Simulation summary

SrNiGeSi2 [I4mm]
functional: DFT-r2SCAN
mean interband ε2 from 800 to 2500 nm: 33

hafnium ruthenium telluride (Hf6RuTe2) [P-62m]
functional: DFT-r2SCAN
mean interband ε2 from 800 to 2500 nm: 34

gallium tin selenide (GaSnSe2) [I4/mcm]
functional: r2SCAN+rVV10
mean interband ε2 from 800 to 2500 nm: 6.9

lanthanum scandium platinum phosphide (La2ScPt7P3) [I-4m2]
functional: DFT-r2SCAN
mean interband ε2 from 800 to 2500 nm: 22

ScMg3Au12 [P4/mmm]
functional: DFT-r2SCAN
mean interband ε2 from 800 to 2500 nm: 36

hexagonal Nb5Ge3
functional: DFT-r2SCAN
mean interband ε2 from 800 to 2500 nm: 45

W-Rh-Pd-Pt compound WRhPdPt [P4mm]
functional: DFT-r2SCAN
mean interband ε2 from 800 to 2500 nm: 52

yttrium titanium germanide (YTi2Ge2) [I4/mmm]
functional: DFT-r2SCAN
mean interband ε2 from 800 to 2500 nm: 20